Crystal & Space group & System & Theory & Remark & Result \\
\hline
RbNCO & #160 & at the lattice parameters of KNCO & r2SCAN & - & computed minimum direct energy gap 5.240 eV \\
HfSn$_4$S$_7$Se$_3$ & #156 & - & r2SCAN0 & - & computed minimum direct energy gap 2.953 eV \\
GeSi$_2$ & #164 & ε$_{biax}$ = +3% in the (0001) plane, all other strains zero & GFN1-xTB (tight binding) & - & computed minimum direct energy gap 0.559 eV \\
ZnSiN$_2$ & #166 & under uniaxial strain of +0.5% in the [11$\bar{2}$0] direction & mBJ & - & computed minimum direct energy gap 4.023 eV \\
PbF4 & I41/amd & - & HSE06 & - & computed minimum direct energy gap 3.528 eV \\
PbN3Br & P21/m & - & GW (G₀W₀@r2SCAN) & - & computed minimum direct energy gap 4.382 eV; median energy of optical excitations 6.694 eV \\
Hf$_3$PbO$_8$ & #71 & -3% biaxial strain parallel to (001) & HSE12 & - & computed minimum direct energy gap 4.019 eV \\
CdZn2Se3 & P3m1 & at 4.5 GPa & SCAN+rVV10 & - & computed minimum direct energy gap 1.391 eV \\
Tl$_2$SeBr$_6$ & #87 & (101) slab, thickness t = 11.8 Å & HSE06 & - & computed minimum direct energy gap 2.936 eV \\
Rb$_2$HfCl$_4$Br$_2$ & #12 & - & TASK & - & computed minimum direct energy gap 4.934 eV \\
Sn$_2$PtSe$_6$ & #162 & -0.75% biaxial strain parallel to (0001) & DD-RSH-CAM & - & computed minimum direct energy gap 1.768 eV \\
ordered Hg$_{0.75}$Cd$_{0.25}$S$_{0.5}$Se$_{0.5}$ & #35 & at the lattice parameters of Hg$_3$PbS$_2$Se$_2$ & HSE06 & doubtful: it relaxed to a cell whose proportions differ from the given one's by over 8% & computed minimum direct energy gap 0.400 eV \\
Ba$_3$As$_2$ & #164 & - & B3PW91 & doubtful & computed minimum direct energy gap 1.305 eV \\
ordered Sc$_{0.5}$Al$_{0.5}$N & #141 & - & WC & - & computed minimum direct energy gap 0.982 eV \\
La2PbTiO6 & R3 & - & PBEsol & - & computed minimum direct energy gap 2.537 eV \\
AgSeO3 & P21/m & biaxial ε∥ = +4.5%, (001) plane & HSE06 & - & computed minimum direct energy gap 2.323 eV; energy relative to the unstrained structure 17.13 meV/atom; average in-plane normal stress (+ tensile, − compressive) 4.321 GPa \\
ordered Sn$_{0.5}$Si$_{0.5}$O$_2$ & #9 & +3% shear deformation between [001] and [010] & r2SCAN & - & computed minimum direct energy gap 3.862 eV \\
Cs2CaI3Cl & Immm & - & DD-RSH-CAM & - & computed minimum direct energy gap 6.686 eV \\
Zn2Pb2SSe3 & P3m1 & - & M05-2X & - & computed minimum direct energy gap 4.010 eV \\
half-Heusler YNiBi & #216 & - & HSEsol & - & computed minimum direct energy gap 1.154 eV \\
ordered Be$_2$ZnSe$_{2.5}$Te$_{0.5}$ & #156 & - & PBEsol0 & - & computed minimum direct energy gap 3.475 eV \\
C$_{12}$H$_{10}$Cl$_2$HgN$_2$O$_4$ & #2 & P = 2 GPa & PBEsol+D3(BJ) & - & computed minimum direct energy gap 1.852 eV \\
Al$_3$PAs$_2$ & #119 & ε$_{biax}$ = +1.6% in the (110) plane, all other strains zero & PBEsol0 & - & computed minimum direct energy gap 3.191 eV \\